DFT results

crystal; symmetry; method; result
Pt2Ti4N3; P-3m1, trigonal; r²SCAN; "conventional cell volume 104.1 Å³; number of atoms in the cell 9"
β-uranium(VI) oxide; -; GGA-PBEsol; conventional cell volume (40 atoms) 606.4 Å³
NbRu3; P63/mmc; HSE; "conventional cell volume 114.1 Å³; number of atoms in the cell 8"
SrAg2Zn; Cmcm; r²SCAN; "conventional cell volume (Z = 4) 378.7 Å³; volume per atom 23.67 Å³"
KPt4As2; R-3m, rhombohedral; r²SCAN; "conventional cell volume (hexagonal axes) 421.3 Å³; number of formula units Z 3"
B2 ruthenium monosilicide; -; GGA-PBEsol; "conventional cell volume 24.64 Å³; number of atoms in the cell 2"
SrCu2S2; I4_1/amd, tetragonal; r²SCAN; conventional cell volume (20 atoms) 442.0 Å³
MgZn8; I4/mmm; r2SCAN+D3(BJ); "conventional cell volume 260.8 Å³; number of atoms in the cell 18"